Calculated properties

Task: estimate the HSE06+D3 result for SnPbI<sub>4</sub> [C2/m, #12].
Answer: volume of the unit cell 478.2 Å³ and number of atoms in the cell 12

Q: What does GGA-PBEsol give for ZnGeO<sub>3</sub> ilmenite?
A: The unit cell volume (hexagonal axes, Z = 6) is 298.2 Å³ and the volume per atom is 9.940 Å³.

Task: estimate the r²SCAN result for Mn<sub>3</sub>YBa<sub>4</sub>O<sub>12</sub> [R-3m, #166].
Answer: unit cell volume (hexagonal axes, Z = 3) 826.2 Å³ and volume per atom 13.77 Å³

Q: What does r²SCAN give for BiNiMg<sub>4</sub> [Immm, #71]?
A: The unit-cell volume is 518.9 Å³, the number of atoms in the cell is 24 and the volume per atom is 21.62 Å³.

Q: What does PBE+D3(BJ) give for NbMo2ReS8 [P-6m2]?
A: The unit cell volume (Z = 1) is 210.8 Å³.

Task: estimate the PET-OMAD-S (machine-learned potential) result for B<sub>2</sub>Al<sub>5</sub>P<sub>7</sub> [R3m, #160].
Answer: unit-cell volume (hexagonal axes) 749.8 Å³ and number of atoms in the cell 42

Task: estimate the PET-OMat-S (machine-learned potential) result for In<sub>8</sub>As<sub>5</sub>Sb<sub>3</sub> [Pm, #6].
Answer: unit cell volume 515.3 Å³ and number of formula units Z 1

Task: estimate the GGA-PBEsol result for TiZnLa<sub>2</sub>O<sub>6</sub> [P2<sub>1</sub>/c, #14].
Answer: unit cell volume 243.5 Å³ and number of atoms in the cell 20

Q: What does r²SCAN give for AlLiO<sub>2</sub> [Fd-3m, #227]?
A: The conventional cell volume is 505.6 Å³ and the number of formula units Z is 16.

Q: What does r²SCAN+rVV10 give for LaPdBi2 [I4/mmm]?
A: The unit cell volume (16 atoms) is 432.2 Å³.

Task: estimate the GGA-PBEsol result for ZnAuY<sub>4</sub> [P4/mmm, #123].
Answer: unit cell volume 152.8 Å³ and number of formula units Z 1

Task: estimate the r²SCAN+rVV10 result for Hg<sub>3</sub>Ba<sub>5</sub>O [P4/nmm, #129].
Answer: unit cell volume (Z = 2) 608.2 Å³

Task: estimate the PET-MAD-S 1.6 (machine-learned potential) result for zinc-blende InP.
Answer: unit cell volume 205.7 Å³ and number of atoms in the cell 8

Task: estimate the GGA-PBEsol result for Bi<sub>4</sub>Au<sub>3</sub>CuAg<sub>4</sub> [I-42m, #121].
Answer: volume of the conventional unit cell (Z = 2) 510.5 Å³ and volume per atom 21.27 Å³

Task: estimate the HSE result for AgCa [Cmcm, #63].
Answer: unit cell volume 222.1 Å³ and number of atoms in the cell 8

Task: estimate the r²SCAN result for Al<sub>2</sub>MgSr [Cmcm, #63].
Answer: volume of the unit cell (Z = 4) 425.1 Å³